First-principles data

derived from G₀W₀@r2SCAN (without spin-orbit coupling, for such light atoms) run on CaMgSi (Pnma) finished: calculated distance of the quasiparticle gap (G₀W₀ with SOC) from 0.95 eV = 0.46 eV